First-principles data

Calculations on intermetallic La<sub>2</sub>Zn<sub>3</sub>Ga<sub>4</sub>Sn (space group P-4m2, tetragonal) with r²SCAN yield a convex hull distance ΔE<sub>hull</sub> of 51 meV atom⁻¹, a cohesive energy (E<sub>coh</sub>) of 3.21 eV per atom, an electronic density of states at the Fermi level N(E<sub>F</sub>) of 0.22 per eV per atom, a bare Sommerfeld coefficient of 5.3 mJ/(mol K²), a mass density of 7.02 g/cc and a formation energy E<sub>f</sub> calculated with spin–orbit coupling (SOC) of -0.522 eV per atom.

Calculations on Zr<sub>6</sub>C<sub>2</sub>NS<sub>3</sub> (space group C2/m, monoclinic) with r²SCAN yield a convex hull distance ΔE<sub>hull</sub> of 86 meV atom⁻¹, a cohesive energy (E<sub>coh</sub>) of 6.84 eV per atom, an electronic density of states at the Fermi level N(E<sub>F</sub>) of 0.50 per eV per atom, a bare Sommerfeld coefficient of 14.2 mJ/(mol K²) and a mass density of 6.10 g/cc.

With r²SCAN, we obtain for ordered Ga<sub>1.75</sub>Al<sub>0.25</sub>O<sub>3</sub> (space group P-1, triclinic) a heat capacity at 50 K and constant volume of 8.5 J/(mol K), a heat capacity at 100 K and constant volume of 31.0 J/(mol K), a heat capacity at 200 K and constant volume of 68.0 J/(mol K), a heat capacity at 298 K and constant volume of 89.5 J/(mol K), a heat capacity at 600 K and constant volume of 113.5 J/(mol K) and a heat capacity at 1000 K and constant volume of 120.5 J/(mol K).

With r²SCAN, we obtain for intermetallic HfRh<sub>5</sub> (space group Cmmm, orthorhombic) a convex hull distance ΔE<sub>hull</sub> of 32 meV atom⁻¹, a cohesive energy (E<sub>coh</sub>) of 6.08 eV per atom, an electronic density of states at the Fermi level N(E<sub>F</sub>) of 1.17 per eV per atom, a bare Sommerfeld coefficient of 16.62 mJ/(mol K²), a mass density of 13.1 g/cc and a formation energy E<sub>f</sub> calculated with spin–orbit coupling (SOC) of -0.489 eV per atom.

Calculations on the (10-10) surface of FeAl6Si2 (space group P-62m) (17.3 Å film) with PBEsol+DMFT yield an electronic specific-heat coefficient γ of 6.921 mJ/(mol K²).

Calculations on intermetallic V<sub>4</sub>WIr<sub>5</sub> (space group P4/mmm, tetragonal) with PBEsol+DMFT yield an electronic specific-heat coefficient γ of 28.34 mJ/(mol K²).

Calculations on molybdenum aluminum silicide (Mo<sub>2</sub>Al<sub>8</sub>Si) (space group C2/m, monoclinic) with r²SCAN yield a convex hull distance ΔE<sub>hull</sub> of 109 meV atom⁻¹, a cohesive energy (E<sub>coh</sub>) of 4.24 eV per atom, an electronic density of states at the Fermi level N(E<sub>F</sub>) of 0.35 per eV per atom, a bare Sommerfeld coefficient of 9.2 mJ/(mol K²) and a mass density of 4.12 g/cc.

Calculations on rhodium tin antimonide (Rh<sub>3</sub>Sn<sub>2</sub>Sb<sub>2</sub>) (space group P2<sub>1</sub>/c, monoclinic) with r²SCAN yield a convex hull distance ΔE<sub>hull</sub> of 80 meV atom⁻¹, a cohesive energy (E<sub>coh</sub>) of 4.42 eV per atom, an electronic density of states at the Fermi level N(E<sub>F</sub>) of 0.44 per eV per atom, a bare Sommerfeld coefficient of 7.35 mJ/(mol K²), a mass density of 8.95 g/cc and a formation energy E<sub>f</sub> calculated with spin–orbit coupling (SOC) of -0.429 eV per atom.

With r²SCAN+rVV10, we obtain for CsFeUSe3 (space group Cmcm) a convex hull distance ΔE<sub>hull</sub> of 0.0 meV atom⁻¹, a cohesive energy (E<sub>coh</sub>) of 4.58 eV per atom, an electronic density of states at the Fermi level N(E<sub>F</sub>) of 0.35 per eV per atom, a bare Sommerfeld coefficient of 4.92 mJ/(mol K²), a mass density of 6.28 g/cc and a formation energy E<sub>f</sub> calculated with spin–orbit coupling (SOC) of -1.277 eV per atom.

Calculations on amorphous B<sub>20</sub>Co<sub>75</sub>Ni<sub>5</sub> with r²SCAN (remark: a learned potential made the glass) yield a vibrational entropy at 300 K of 3.04 k_B per atom and a zero-point energy per atom of 48.3 meV atom⁻¹.

With r²SCAN, we obtain for intermetallic Sr<sub>3</sub>Cu<sub>4</sub>Sn<sub>4</sub> (space group Immm, orthorhombic) a convex hull distance ΔE<sub>hull</sub> of 46 meV atom⁻¹, a cohesive energy (E<sub>coh</sub>) of 3.50 eV per atom, an electronic density of states at the Fermi level N(E<sub>F</sub>) of 0.39 per eV per atom, a bare Sommerfeld coefficient of 10.2 mJ/(mol K²), a mass density of 6.05 g/cc and a formation energy E<sub>f</sub> calculated with spin–orbit coupling (SOC) of -0.414 eV per atom.

With r²SCAN+rVV10, we obtain for ordered BaTe<sub>0.5</sub>S<sub>0.5</sub> (space group P6<sub>3</sub>/mmc, hexagonal) a heat capacity at 50 K and constant volume of 26.2 J/(mol K), a heat capacity at 100 K and constant volume of 40.8 J/(mol K), a heat capacity at 200 K and constant volume of 47.2 J/(mol K), a heat capacity at 298 K and constant volume of 48.6 J/(mol K), a heat capacity at 600 K and constant volume of 49.6 J/(mol K) and a heat capacity at 1000 K and constant volume of 49.8 J/(mol K).